Computed values

With DFT (r2SCAN), we obtain for a dilute P impurity in orthorhombic NiSi (space group Pmmn, orthorhombic) (remark: it replaces Si) a solution energy E_sol at solute saturation of 0.72 eV and a relaxation volume ΔV_rel of 0.2 Å³ per solute atom.

With DFT (r2SCAN), we obtain for a dilute Cr impurity in hexagonal Pd2Si (space group P-62m, hexagonal) (remark: it replaces Pd) a solution energy E_sol at solute saturation of 0.16 eV, a relaxation volume ΔV_rel of 1.7 Å³ per solute atom and a solute magnetic moment of 3.6 Bohr magnetons.

With DFT (r2SCAN), we obtain for a dilute Si impurity in cubic Sc3In (space group Pm-3m, cubic) (remark: it replaces In) a solution energy E_sol at solute saturation of 0.78 eV and a relaxation volume ΔV_rel of -11.5 Å³ per solute atom.

With r2SCAN+rVV10, we obtain for dilute Mg incorporated on the Sn sublattice (Mg_Sn) in alpha-SnO (space group P4/nmm, tetragonal) a solution energy E_sol at solute saturation of 1.00 eV and a relaxation volume ΔV_rel of -1.4 Å³ per solute atom.

Calculations on a dilute Ba impurity in tetragonal Ru4Al3B2 (space group P4/mmm, tetragonal) with DFT (r2SCAN) (remark: it replaces Al) yield a solution energy E_sol at solute saturation of 5.12 eV and a relaxation volume ΔV_rel of 18.2 Å³ per solute atom.

With r2SCAN+rVV10, we obtain for a dilute Al solute in Bi8Se9 (space group R-3m) (remark: it replaces Bi) a solution energy E_sol at solute saturation of 0.79 eV and a relaxation volume ΔV_rel of -11.8 Å³ per solute atom.

Calculations on a dilute In impurity in tetragonal ZrCuSiAs (space group P4/nmm, tetragonal) with DFT (r2SCAN) (remark: it replaces Si) yield a solution energy E_sol at solute saturation of 1.48 eV and a relaxation volume ΔV_rel of 8.1 Å³ per solute atom.

With DFT (r2SCAN), we obtain for a dilute P impurity in orthorhombic Y3Cu4Ge4 (space group Immm, orthorhombic) (remark: it replaces Ge) a solution energy E_sol at solute saturation of 0.56 eV and a relaxation volume ΔV_rel of -4.7 Å³ per solute atom.